First-principles data

## YNiP (P63/mmc)
r²SCAN results
phonon energy at 50% accumulation of the 77 K electrical resistivity: 17 meV

## AgY2La (P4mm)
r²SCAN results
calculated band-gap energy: 0.00 eV